crystal & space group & system & functional & surface energy [J/m^2] \\
\hline
BiScO$_4$ & P2/c, no. 13 & (110)-oriented surface & r2SCAN+rVV10 & 1.23 \\
Sc$_2$Nb$_2$N$_5$H & C2, no. 5 & (103)-oriented surface & r²SCAN & 1.30 \\